[r²SCAN] α-Ta3Ge, dilute Ag impurity (remark: it replaces Ta; with a chemical potential of -0.09 eV for the replaced atom): solution energy referenced to the solute's elemental chemical potential = 1.52 eV
[r²SCAN] A15 V3Ge, dilute Te impurity (remark: it replaces Ge; with a chemical potential of -1.46 eV for the replaced atom): solution energy referenced to the solute's elemental chemical potential = -0.90 eV
[r²SCAN] orthorhombic CoMnGe, dilute Sn impurity (remark: it replaces Ge; with a chemical potential of 0.0 eV for the replaced atom): solution energy referenced to the solute's elemental chemical potential = 1.19 eV
[r²SCAN] hexagonal WC [P-6m2], dilute Ga solute (remark: it replaces W; with a chemical potential of -0.35 eV for the replaced atom): solution energy referenced to the solute's elemental chemical potential = 4.43 eV
[r²SCAN] epsilon-W2C, dilute F-on-C substitution (remark: with a chemical potential of -0.35 eV for the replaced atom): solution energy referenced to the solute's elemental chemical potential = -0.47 eV
[r²SCAN] orthorhombic RuCo [Pmma], dilute Y impurity (remark: it replaces Ru; with a chemical potential of 0.0 eV for the replaced atom): solution energy referenced to the solute's elemental chemical potential = 0.73 eV
[r²SCAN] D03-ordered CoFe3, dilute Mn impurity (remark: it replaces Co; with a chemical potential of -0.46 eV for the replaced atom): solution energy referenced to the solute's elemental chemical potential = 0.44 eV
[r²SCAN] cubic Co3ScC [Pm-3m], dilute Si impurity (remark: it replaces Sc; with a chemical potential of -0.83 eV for the replaced atom): solution energy referenced to the solute's elemental chemical potential = 0.31 eV
[r²SCAN] tetragonal YC2 [I4/mmm], dilute P solute (remark: it replaces C; with a chemical potential of 0.0 eV for the replaced atom): solution energy referenced to the solute's elemental chemical potential = 0.77 eV
[r²SCAN] WMo [Fd-3m], dilute Mn solute (remark: it replaces Mo; with a chemical potential of 0.0 eV for the replaced atom): solution energy referenced to the solute's elemental chemical potential = 0.41 eV
[r²SCAN] CrNiSi [Pnma], dilute Bi solute (remark: it replaces Si; with a chemical potential of -0.9 eV for the replaced atom): solution energy referenced to the solute's elemental chemical potential = 2.15 eV
[r²SCAN] orthorhombic Ga6Fe6Mn [Immm], dilute S impurity (remark: it replaces Ga; with a chemical potential of -0.14 eV for the replaced atom): solution energy referenced to the solute's elemental chemical potential = -0.51 eV
[r²SCAN] hexagonal SnCu3 [P6_3/mmc], dilute Ga impurity (remark: it replaces Sn; with a chemical potential of 0.0 eV for the replaced atom): solution energy referenced to the solute's elemental chemical potential = -0.36 eV
[r²SCAN] Ni2HfSb [P63/mmc], dilute Nb solute (remark: it replaces Hf; with a chemical potential of -1.78 eV for the replaced atom): solution energy referenced to the solute's elemental chemical potential = -0.75 eV
[r²SCAN] orthorhombic CoHfSi [Pnma], dilute Mn impurity (remark: it replaces Co; with a chemical potential of -0.61 eV for the replaced atom): solution energy referenced to the solute's elemental chemical potential = -0.04 eV
[r²SCAN] tetragonal Mo2N [I4_1/amd], dilute Ti-on-Mo substitution (remark: with a chemical potential of 0.0 eV for the replaced atom): solution energy referenced to the solute's elemental chemical potential = -2.18 eV
[r²SCAN] epsilon-Ag3Sn [Pmmn], dilute Au solute (remark: it replaces Sn; with a chemical potential of 0.0 eV for the replaced atom): solution energy referenced to the solute's elemental chemical potential = -0.20 eV
[r²SCAN+rVV10] In4As3Se [I-42m], dilute Si solute (remark: it replaces Se; with a chemical potential of -1.31 eV for the replaced atom): solution energy referenced to the solute's elemental chemical potential = -1.17 eV
[r²SCAN] hexagonal GaCoZr [P-62m], dilute Bi impurity (remark: it replaces Ga; with a chemical potential of -0.96 eV for the replaced atom): solution energy referenced to the solute's elemental chemical potential = 0.15 eV
[r²SCAN] fcc Ir [Fm-3m], dilute Mn solute (remark: it replaces Ir): solution energy referenced to the solute's elemental chemical potential = -0.95 eV, enthalpy of solution at saturation = 0.20 eV, volume change of the host lattice = -0.9 Å³ per solute atom, μ_solute = 3.5 μ_B